crystal & space group & method & remark & result \\
\hline
intermetallic BaPdZnAl & R3m & DFT-LDA & - & conventional cell volume (hexagonal axes) 278.8 Å³; number of formula units Z 3 \\
NbZr2TiN2 & Amm2 & r²SCAN & - & unit-cell volume 174.2 Å³; number of formula units Z 2 \\
BaV2O6 & C2/m & AM05 & doubtful: it relaxed to a cell whose proportions differ from the given one's by over 8% & cell volume V 290.9 Å³; number of atoms in the cell 18 \\
HfScZn4 & P63mc & HSE & - & cell volume V (Z = 2) 201.9 Å³ \\
Tl2SrTa2O7 & C2/m & r²SCAN+rVV10 & - & unit cell volume (24 atoms) 356.2 Å³; volume per atom 14.84 Å³ \\
Ca2Rh5B2 & Pbam & GGA-PBE & - & unit cell volume (18 atoms) 284.4 Å³ \\
zircon-type yttrium vanadate & - & LDA+U & - & conventional cell volume (Z = 4) 304.5 Å³ \\
iridium nickel germanide (Ir3NiGe4) & Pm & GGA-PBEsol & - & unit cell volume (Z = 1) 119.6 Å³; volume per atom 14.94 Å³ \\